Calculated properties

TiVC2 (space group No. 166) | r²SCAN | density: 5.370 g/cm³ | mean distance to the nearest neighbour: 2.105 Å | lattice constant a: 2.992 Å | lattice constant c: 14.70 Å | mean distance from the V site to its 6 nearest neighbours: 2.091 Å
(Cl3)(AsF6) (space group No. 13) | r2SCAN+D4 | density: 2.90 g/cm³ | energy above competing phases: 15 meV/atom
K2PtSb (space group No. 63) | r2SCAN+rVV10 | density: 5.43 g/cm³ | energy above competing phases: 67 meV/atom | cohesive energy: 3.15 eV/atom | states at Fermi level: 0.48 per eV per atom
Gd4Ni3 (space group I-43d) | GGA-PBE | density: 8.49 g/cm³ | energy above competing phases: 67 meV/atom | cohesive energy: 4.43 eV/atom | states at Fermi level: 0.65 per eV per atom
Hg2GeF6 (space group No. 160) | r²SCAN | density: 5.47 g/cm³ | energy above competing phases: 72 meV/atom | cohesive energy: 3.16 eV/atom
Y6Ru2N3 (space group No. 123) | r2SCAN+rVV10 | density: 6.61 g/cm³ | energy above competing phases: 23 meV/atom | cohesive energy: 6.12 eV/atom | states at Fermi level: 0.35 per eV per atom
cesium hydrogen selenate (space group No. 14) | r2SCAN+rVV10 | density: 3.92 g/cm³ | energy above competing phases: -12 meV/atom | cohesive energy: 3.70 eV/atom
TiTaH (space group No. 129) | r²SCAN | density: 10.26 g/cm³ | energy above competing phases: 60 meV/atom | cohesive energy: 5.21 eV/atom | states at Fermi level: 0.83 per eV per atom
silver bismuth sulfide (space group No. 152) | r2SCAN+rVV10 | density: 6.99 g/cm³ | energy above competing phases: -5 meV/atom | cohesive energy: 3.30 eV/atom; vs experiment: AgBiS2 (matildite, P-3m1): density = 6.9 g/cm³ (specific gravity of mineral)
Li3LuF6 (space group No. 31) | r²SCAN | density: 5.10 g/cm³ | cohesive energy: 5.06 eV/atom
Ag3RhNb2S6 (space group R-3m) | r²SCAN | density: 5.80 g/cm³ | energy above competing phases: 12 meV/atom | cohesive energy: 4.49 eV/atom
CeGa (space group No. 63) | GGA-PBE | density: 6.82 g/cm³ | energy above competing phases: 42 meV/atom | cohesive energy: 3.97 eV/atom | states at Fermi level: 2.36 per eV per atom
Be(OH)F (space group No. 9) | GGA-PBEsol | density: 2.15 g/cm³
Ca2Mn3Sb2O12 (space group No. 149) | r²SCAN | density: 4.90 g/cm³ | cohesive energy: 4.96 eV/atom
cobalt chromate (space group No. 82) | GGA-PBE | density: 2.28 g/cm³ | cohesive energy: 5.08 eV/atom | states at Fermi level: 0.20 per eV per atom; vs experiment: CoCrO4 (phase not stated): density = 4 g/cm³ (298 K)
BaBiNiRuO6 (space group No. 146) | r²SCAN | density: 7.78 g/cm³ | energy above competing phases: 32 meV/atom | cohesive energy: 4.85 eV/atom
Rb2KMoF6 (space group No. 225) | GGA-PBE | density: 3.56 g/cm³ | energy above competing phases: 0 meV/atom | cohesive energy: 4.19 eV/atom; vs experiment: density = 3.92 g/cm³ (elpasolite, powder)
cobalt monogermanide (space group No. 189) | r²SCAN | density: 8.09 g/cm³ | energy above competing phases: 31 meV/atom | cohesive energy: 4.38 eV/atom | states at Fermi level: 0.27 per eV per atom; vs experiment: CoGe (Ni3Sn4 type, C2/m): density = 8.24 g/cm³ (pycnometric)
chromia (space group No. 155) | r2SCAN+U | density: 5.21 g/cm³ | energy above competing phases: 71 meV/atom; vs experiment: Cr2O3 (hexagonal, R-3c): density = 5.22 g/cm³ (298 K)
Mo2Tc3Ga3Ge7 (space group No. 107) | r²SCAN | density: 9.10 g/cm³ | energy above competing phases: 27 meV/atom | cohesive energy: 4.57 eV/atom | states at Fermi level: 0.13 per eV per atom
LuScInN3 (space group No. 107) | GGA-PBEsol | density: 8.439 g/cm³ | mean distance to the nearest neighbour: 2.266 Å | lattice constant a: 3.268 Å | lattice constant c: 13.88 Å | mean distance from the Lu site to its 6 nearest neighbours: 2.317 Å
ZnSO4 (space group P-43n) | r²SCAN | density: 2.38 g/cm³ | energy above competing phases: 30 meV/atom | cohesive energy: 4.17 eV/atom; vs experiment: ZnSO4 (Pnma): cohesive energy = 2389 kJ/mol (enthalpy of atomisation at 298.15 K); ZnSO4 (zinkosite, Pnma): density = 3.883 g/cm³ (298 K)
CsCoFeO4 (space group No. 82) | r2SCAN+U | density: 3.70 g/cm³ | energy above competing phases: 61 meV/atom
VCoB8 (space group P21/c) | GGA-PBE | density: 4.35 g/cm³ | energy above competing phases: 126 meV/atom | cohesive energy: 6.22 eV/atom | states at Fermi level: 0.37 per eV per atom